compound & symmetry & theory & result \\
\hline
lithium gallium hydride (LiGaH$_{4}$) & No. 15 & r2SCAN meta-GGA & unit cell volume (Z = 4) 260.9 Å³ \\
BiSiF$_{6}$ & No. 155 & r²SCAN+rVV10 & unit cell volume (hexagonal axes, 48 atoms) 565.4 Å³ \\
Mg$_{2}$Y$_{3}$ & No. 167 & r2SCAN meta-GGA & unit cell volume (hexagonal axes) 878.1 Å³; number of formula units Z 6; volume per atom 29.27 Å³ \\
antimony (Sb) & No. 64 & r²SCAN+rVV10 & unit cell volume 255.8 Å³; number of atoms in the cell 8 \\
Bi4Ge5HO14(BO3) & P1 & r²SCANh & unit cell volume (28 atoms) 412.2 Å³ \\
Al$_{2}$Ag$_{6}$Si$_{2}$O$_{9}$ & No. 2 & r2SCAN meta-GGA & unit cell volume (Z = 1) 270.8 Å³; volume per atom 14.25 Å³ \\
Pd$_{7}$Ca$_{3}$Si$_{4}$ & No. 12 & r2SCAN meta-GGA & unit cell volume (Z = 2) 479.4 Å³ \\
SrHfPtAu2 & P21/m & r2SCAN meta-GGA & unit cell volume 1781 Å³; number of formula units Z 16 \\
Ni2Si5P7 & C2 & r2SCAN meta-GGA & unit cell volume 484.4 Å³; number of formula units Z 2; volume per atom 17.30 Å³ \\
CoLu$_{8}$Ge$_{3}$O$_{20}$ & No. 1 & HSEsol & unit cell volume 421.8 Å³; number of atoms in the cell 32 \\
Zr$_{3}$Hf$_{12}$N$_{2}$ & No. 2 & r2SCAN meta-GGA & unit cell volume 345.3 Å³; number of atoms in the cell 17; volume per atom 20.31 Å³ \\
titanium disulfide (TiS$_{2}$) & No. 164 & DFT-LDA & unit cell volume (3 atoms) 51.79 Å³ \\
Ni$_{5}$Co$_{5}$TaCa & No. 35 & DFT-LDA & unit cell volume 287.1 Å³; number of formula units Z 2 \\
Mn$_{3}$Hg$_{2}$Se$_{4}$Te & No. 44 & DFT (PBEsol) & unit cell volume 545.3 Å³; number of atoms in the cell 20 \\
BiAlO$_{2}$ & No. 12 & MACE-MPA-0 (machine-learned potential) & unit cell volume (Z = 2) 112.6 Å³ \\
HgZnS$_{2}$ & No. 115 & r2SCAN meta-GGA & unit cell volume 90.45 Å³; number of formula units Z 1; volume per atom 22.61 Å³ \\
AgPd5AlGa & I4mm & r2SCAN meta-GGA & unit cell volume (Z = 2) 237.9 Å³; volume per atom 14.87 Å³ \\
B$_{4}$P$_{2}$AsSb & No. 156 & r2SCAN meta-GGA & unit cell volume (8 atoms) 109.9 Å³ \\
YBa2NbO6 & P4/mmm & MACE-MPA-0 (machine-learned potential) & unit cell volume 158.8 Å³; number of atoms in the cell 10; volume per atom 15.88 Å³ \\
HgRb$_{4}$As$_{2}$ & No. 166 & r2SCAN meta-GGA & unit cell volume (hexagonal axes, Z = 3) 897.3 Å³; volume per atom 42.73 Å³ \\
Ni$_{4}$ScMg & No. 216 & PET-OMat-S (machine-learned potential) & unit cell volume 319.5 Å³; number of atoms in the cell 24 \\
GeSiN2O & Cm & DFT (PBEsol) & unit cell volume (20 atoms) 258.6 Å³ \\
Pd$_{3}$MnTe$_{8}$ & No. 12 & r²SCAN+rVV10 & unit cell volume (24 atoms) 598.6 Å³ \\
RbBr$_{2}$ & No. 139 & B1WC & unit cell volume 490.2 Å³; number of formula units Z 4; volume per atom 40.85 Å³ \\